| Compound | Space group | System | Functional | Zero phonon line (electron capture at charge +2) [eV] | Relaxation energy (electron capture at charge +2) [eV] | Mean phonon energy (electron capture at charge +2) [meV] | Lower bound on the Huang Rhys factor (electron capture at charge +2) | Classical barrier to nonradiative capture (electron capture at charge +2) [eV] | Emission peak if radiative (electron capture at charge +2) [eV] |
|---|---|---|---|---|---|---|---|---|---|
| CuBSe2 | Pna21 | Pm on Cu's site | r2SCAN with HSE06 band edges | 1.44 | 0.42 | 13 | 31.5 | 0.61 | 1.02 |